{"formula": "monoclinic Rb2Ir2Pt2GeSiAs2", "sg": "No. 5", "xc": "DFT (PBEsol)", "unit-cell volume [Å³]": 446.4, "number of formula units Z": 2}